Crystal; Method; Hole barrier from the film into the substrate [eV]; Electron barrier from the substrate into the film [eV]
K₂PtS₂(001) with a c-BN(100) overlayer; r2SCAN+rVV10 with HSE06 band edges; 0.68; 4.06